DFT results

compound & symmetry & functional & remark & result \\
\hline
W$_{2}$MoSnC$_{4}$ & P3m1, no. 156 & DFT (r2SCAN) & - & volume of the unit cell 105.7 Å³; number of formula units Z 1 \\
ordered Ba$_{0.1}$Sr$_{0.1}$Ca$_{0.8}$ & P4/m, no. 83 & DFT (PBEsol) & - & unit-cell volume (10 atoms) 432.6 Å³ \\
Cl (chlorine) & Cmce, no. 64 & HSE06+D3 & - & unit-cell volume 252.3 Å³; number of atoms in the cell 8 \\
Cu$_{3}$Ga & P6$_{3}$/mmc, no. 194 & DFT (r2SCAN) & - & volume of the unit cell (Z = 2) 96.80 Å³; volume per atom 12.10 Å³ \\
Li$_{6}$AsP & P$\bar{6}$m2, no. 187 & DFT (r2SCAN) & - & volume of the unit cell 123.8 Å³; number of formula units Z 1 \\
Cu3TaO4 & R-3 & DFT (r2SCAN) & - & volume of the unit cell (hexagonal axes) 2698 Å³; number of formula units Z 27 \\
Au$_{2}$Ag$_{7}$In$_{2}$Sn & Amm2, no. 38 & PET-MAD-S 1.6 (machine-learned potential) & - & unit cell volume 458.9 Å³; number of formula units Z 2 \\
La$_{4}$SnPb$_{3}$O$_{4}$ & I4mm, no. 107 & MACE-MPA-0 (machine-learned potential) & - & unit cell volume 573.0 Å³; number of formula units Z 2 \\
AlTaO$_{4}$ (aluminum tantalate) & P2$_{1}$/c, no. 14 & DFT (r2SCAN) & - & conventional cell volume (12 atoms) 124.2 Å³ \\
In$_{5}$P$_{2}$As$_{3}$ & I$\bar{4}$m2, no. 119 & HISS & - & unit cell volume 535.3 Å³; number of formula units Z 2; volume per atom 26.76 Å³ \\
CaAuH3 & R3m & HSE12s & - & unit cell volume (hexagonal axes, 15 atoms) 193.5 Å³ \\
Sr$_{5}$B$_{2}$C$_{4}$ & P4/m, no. 83 & r2SCAN+rVV10 & - & volume of the conventional unit cell 224.9 Å³; number of atoms in the cell 11 \\
Na$_{3}$Cu$_{3}$O$_{2}$S & R$\bar{3}$m, no. 166 & DFT (r2SCAN) & - & conventional cell volume (hexagonal axes, Z = 3) 433.4 Å³; volume per atom 16.05 Å³ \\
As$_{3}$InO$_{4}$Se$_{2}$ & Amm2, no. 38 & DFT (PBEsol) & - & unit cell volume (20 atoms) 294.4 Å³; volume per atom 14.72 Å³ \\
ScInAlN$_{3}$ & Cc, no. 9 & PET-OMAD-S (machine-learned potential) & - & unit cell volume (24 atoms) 315.7 Å³ \\
LiNiO$_{2}$ (lithium nickel oxide) & C2/m, no. 12 & r2SCANh & - & conventional cell volume (8 atoms) 65.60 Å³ \\
LiZrRuP & F-43m & vdW-DF-cx & - & volume of the unit cell (16 atoms) 226.2 Å³; volume per atom 14.14 Å³ \\
Sr$_{2}$Au$_{6}$In & Fm$\bar{3}$m, no. 225 & PET-MAD-S 1.6 (machine-learned potential) & - & volume of the conventional unit cell 860.1 Å³; number of atoms in the cell 36 \\
Ba3SrIr8Cu2Sb6 & Fmm2 & PET-OMat-S (machine-learned potential) & - & volume of the conventional unit cell 1770 Å³; number of formula units Z 4 \\
LiCa$_{2}$CeSeS$_{3}$ & Pnma, no. 62 & DFT (r2SCAN) & - & conventional cell volume 766.4 Å³; number of atoms in the cell 32 \\
CuAl2-type iron distannide & - & DFT (r2SCAN) & not the ground state & cell volume 232.7 Å³; number of formula units Z 4 \\
RuIrSi$_{4}$ & R$\bar{3}$m, no. 166 & DFT (PBE) & - & unit cell volume (hexagonal axes) 278.1 Å³; number of atoms in the cell 18 \\
LiTiRhPb & F$\bar{4}$3m, no. 216 & PET-OMAD-S+D3(BJ) (machine-learned potential) & - & unit cell volume 242.0 Å³; number of formula units Z 4; volume per atom 15.13 Å³ \\
Al2GeSe & I-42d & DFT-LDA & - & volume of the unit cell 370.1 Å³; number of formula units Z 4 \\